When InAl3Bi3As (R3m, No. 160) is calculated with r2SCAN meta-GGA, the unit-cell volume (hexagonal axes) is 745.7 Å³ and the number of atoms in the cell is 24.
We ran DFT (PBEsol) on CaLiP (P63/mmc, No. 194) and found that its volume of the conventional unit cell is 112.0 Å³ and its number of formula units Z is 2.
We ran PET-OMAD-S (machine-learned potential) on Hg2Zn2Se3Te (Pm, No. 6) and found that its unit cell volume (8 atoms) is 214.6 Å³.
We ran r2SCAN meta-GGA on PbSb (P6/mmm, No. 191) and found that its cell volume V is 61.00 Å³ and its number of atoms in the cell is 2.
When MnPt4Ni5 (P4/m, No. 83) is calculated with DFT (PBEsol), the unit cell volume (10 atoms) is 125.6 Å³.
When ordered Mg1.75Cd0.25Si (P-43m, No. 215) is calculated with DFT (PBEsol), the unit cell volume is 252.4 Å³, the number of atoms in the cell is 12 and the volume per atom is 21.03 Å³.
We ran optPBE-vdW on Cr4Fe8AlGa3 (P-43m, No. 215) (remark: doubtful) and found that its unit cell volume is 196.0 Å³ and its number of formula units Z is 1.
When C6H14Fe2N4O4Se2 (P-1, No. 2) is calculated with rVV10, the unit-cell volume (Z = 1) is 353.9 Å³ and the volume per atom is 11.06 Å³.
We ran r2SCAN meta-GGA on Ti6NiZn5 (Immm, No. 71) and found that its volume of the unit cell (24 atoms) is 361.9 Å³.
We ran DFT-LDA on TaW3Mo4 (P2/m, No. 10) and found that its unit cell volume is 123.9 Å³ and its number of formula units Z is 1.
We ran r2SCAN meta-GGA on LiSc3Se4 (R-3m, No. 166) and found that its volume of the unit cell (hexagonal axes) is 491.3 Å³ and its number of formula units Z is 3.
When NaZn4As3 (P4/mmm, No. 123) is calculated with PET-OMAD-S (machine-learned potential), the cell volume is 159.1 Å³, the number of formula units Z is 1 and the volume per atom is 19.89 Å³.
We ran PET-OMat-S (machine-learned potential) on Ir4Ni (I4/m, No. 87) and found that its cell volume V (Z = 2) is 138.5 Å³.
We ran r2SCAN-L on NbPt (R-3m, No. 166) and found that its cell volume V (hexagonal axes) is 99.88 Å³, its number of atoms in the cell is 6 and its volume per atom is 16.65 Å³.
When trigonal Y2O2S is calculated with RPBE, the unit-cell volume is 84.68 Å³ and the number of atoms in the cell is 5.
We ran r2SCAN meta-GGA on CuNbN2 (R-3m) and found that its unit-cell volume (hexagonal axes, Z = 3) is 148.6 Å³.
We ran r2SCAN meta-GGA on Ba4SbNbS8 (C2/m) and found that its unit-cell volume (Z = 2) is 780.2 Å³.
We ran r2SCAN meta-GGA on Sr3Ni6Sb4As2 (Immm, No. 71) and found that its conventional cell volume (Z = 2) is 600.0 Å³.
We ran r2SCAN+rVV10 on Cs3LaPu2Se6 (C2/m, No. 12) and found that its unit cell volume is 825.4 Å³ and its number of atoms in the cell is 24.
When PbCd3Se2Te2 (Cm, No. 8) is calculated with PET-OMat-S (machine-learned potential), the cell volume is 443.7 Å³, the number of formula units Z is 2 and the volume per atom is 27.73 Å³.
We ran r2SCAN meta-GGA on CrRu3Si2 (P-3m1, No. 164) and found that its cell volume V (Z = 1) is 75.48 Å³.
When Y5Al3 (I4/mcm, No. 140) is calculated with r2SCAN meta-GGA, the unit-cell volume (Z = 4) is 843.5 Å³.
We ran PET-OMAD-S (machine-learned potential) on Mg2Hg2Se3Te (R3m) and found that its conventional cell volume (hexagonal axes, 24 atoms) is 697.3 Å³.
We ran PET-OMAD-S (machine-learned potential) on ZnGeAs2 (Fdd2, No. 43) and found that its unit cell volume is 717.9 Å³ and its number of atoms in the cell is 32.
We ran optB88-vdW on AuAg4Sn (Pm, No. 6) and found that its cell volume is 114.9 Å³, its number of atoms in the cell is 6 and its volume per atom is 19.15 Å³.
We ran rev-vdW-DF2 on Sn3Ta2SSe9 (P3m1, No. 156) and found that its unit cell volume (Z = 1) is 362.2 Å³.
We ran PET-OMat-S (machine-learned potential) on CoVO4 (Cmmm) and found that its volume of the unit cell is 114.0 Å³ and its number of atoms in the cell is 12.
When Co6PtGe4 (P3m1) is calculated with DFT (PBEsol), the unit cell volume (11 atoms) is 140.4 Å³.
We ran r2SCAN meta-GGA on CdZnSn (P63mc, No. 186) and found that its volume of the unit cell is 135.7 Å³, its number of formula units Z is 2 and its volume per atom is 22.61 Å³.
We ran RPBE on wurtzite CuCl and found that its volume of the conventional unit cell (Z = 2) is 85.90 Å³.
We ran r2SCAN meta-GGA on NaBi(SO4)2 (C2/m, No. 12) and found that its conventional cell volume is 342.2 Å³, its number of formula units Z is 2 and its volume per atom is 14.26 Å³.
When Ni2Pt3 (P-1, No. 2) is calculated with r2SCAN meta-GGA, the volume of the conventional unit cell (10 atoms) is 137.0 Å³ and the volume per atom is 13.70 Å³.